Calculated properties

Crystal & Space group & Method & Result \\
\hline
Cs$_{2}$AlH$_{5}$ & P4/mmm & HSE12 & cell volume 157.7 Å³; number of atoms in the cell 8 \\
AuScO$_{2}$ & R$\bar{3}$m & DFT-HSE06 & unit cell volume (hexagonal axes, Z = 3) 165.9 Å³ \\
rhombohedral beta-CuCNS & - & optPBE-vdW & unit cell volume (hexagonal axes, 12 atoms) 212.6 Å³; volume per atom 17.72 Å³ \\
ordered HfGe$_{0.5}$Si$_{0.5}$O$_{4}$ & I$\bar{4}$ & DFT-PBEsol & volume of the unit cell 238.9 Å³; number of atoms in the cell 24; volume per atom 9.955 Å³ \\
CuInPbTe3Se & P1 & DFT-r2SCAN & volume of the conventional unit cell 228.0 Å³; number of atoms in the cell 7 \\
YRhAu$_{2}$ & I$\bar{4}$m2 & PET-MAD-S 1.6 (machine-learned potential) & cell volume V (8 atoms) 147.8 Å³; volume per atom 18.48 Å³ \\
FeCo2 & P-3m1 & DFT-PBEsol & conventional cell volume (Z = 1) 32.08 Å³; volume per atom 10.69 Å³ \\
Li2BeMo2Si3N8 & P63/mmc & r²SCAN+rVV10 & volume of the conventional unit cell (Z = 4) 582.4 Å³; volume per atom 9.100 Å³ \\
ZrTa$_{2}$Al$_{4}$ & I4/mmm & MS-B86bl & volume of the conventional unit cell (Z = 2) 245.0 Å³ \\
Pb2SnSSe2 & I4/mmm & DFT-PBEsol & unit-cell volume (Z = 2) 323.0 Å³; volume per atom 26.91 Å³ \\
C14H14N2O4 & P-1 & r²SCAN+rVV10 & unit-cell volume 293.8 Å³; number of atoms in the cell 34 \\
Zn$_{4}$Mo$_{4}$O$_{15}$(O$_{2}$) & Cm & DFT-r2SCAN & conventional cell volume (Z = 2) 644.0 Å³ \\
Mg3AuCu2 & P-3m1 & rSCAN & volume of the unit cell (Z = 1) 96.39 Å³ \\
As$_{2}$Pb$_{2}$O$_{7}$ & Fd$\bar{3}$m & DFT-r2SCAN & unit cell volume (Z = 8) 1095 Å³; volume per atom 12.45 Å³ \\
In$_{2}$AlBAs$_{4}$ & Amm2 & r²SCAN+D3(BJ) & cell volume 363.0 Å³; number of atoms in the cell 16 \\
ordered ZrSi$_{0.5}$Ge$_{1.5}$ & Cm & PW91 & unit cell volume 439.2 Å³; number of atoms in the cell 24 \\
ordered Ga$_{0.5}$Al$_{0.5}$P & P3m1 & DFT-PBE & unit cell volume (4 atoms) 83.95 Å³; volume per atom 20.99 Å³ \\
MgScGa & P63/mmc & DFT-PBEsol & cell volume V (Z = 2) 112.7 Å³ \\
cotunnite-type lead dibromide & Pnma & BLYP & conventional cell volume (12 atoms) 726.2 Å³ \\
ordered Mg$_{0.8}$Zn$_{0.2}$O & I4/mmm & PET-OMat-S+D3(BJ) (machine-learned potential) & volume of the unit cell (20 atoms) 189.5 Å³; volume per atom 9.474 Å³ \\
LuGaAl$_{2}$O$_{6}$ & R3 & CHGNet 0.3.0 (machine-learned potential) & conventional cell volume (hexagonal axes) 304.8 Å³; number of atoms in the cell 30; volume per atom 10.16 Å³ \\
CaMg11Al & C2/m & DFT-r2SCAN & cell volume V (Z = 2) 612.0 Å³ \\
Hf$_{3}$Se$_{2}$ & I4/mmm & r²SCAN+D4 & unit-cell volume (10 atoms) 214.7 Å³; volume per atom 21.47 Å³ \\
Ca$_{3}$CrS$_{4}$ & Cmce & r²SCAN+rVV10 & unit cell volume 685.8 Å³; number of atoms in the cell 32 \\